According to r2SCAN+U, BaEr2CoO5 (#62) has a Néel temperature excluding 4f moments of 4.7 K, a molecular-field ordering temperature without the contribution of the 4f moments of 7.0 K, a Curie–Weiss temperature excluding 4f moments of -5.3 K, a magnon energy bandwidth of 1.5 meV, a fastest spin-wave speed of 0.92 km s⁻¹ and a smallest spin wave velocity of 0.21 km s⁻¹.
According to r2SCAN, PrCu3Fe4O12 (Im-3) has a Néel temperature excluding 4f moments of 572 K, a molecular-field ordering temperature without the contribution of the 4f moments of 797 K, a Curie–Weiss temperature excluding 4f moments of -829 K, a magnon energy bandwidth of 94 meV and a fastest spin-wave speed of 30 km s⁻¹.
At the r2SCAN level, PrFeO3 perovskite shows a Néel temperature excluding 4f moments of 649 K, a molecular-field ordering temperature without the contribution of the 4f moments of 880 K, a Curie–Weiss temperature excluding 4f moments of -811 K, a magnon energy bandwidth of 101 meV and a fastest spin-wave speed of 35 km s⁻¹.